{"compound": "CaSc2O4", "space_group": "No. 227", "system": "V_Ca defect", "method": "DFT-HSE06", "transition level (4+/3+) above Ev [eV]": 1.14, "transition level (4+/3+) below Ec [eV]": 4.43, "double acceptor level (-/2-) above Ev [eV]": 1.38, "double acceptor level (-/2-) below Ec [eV]": 4.19}
{"compound": "petedunnite (CaZnSi2O6)", "space_group": "C2/c", "system": "Zn vacancy", "method": "r²SCAN with HSE06 band edges", "remark": "further charges may be stable", "double acceptor level (-/2-) above Ev [eV]": 1.84, "double acceptor level (-/2-) below Ec [eV]": 4.33}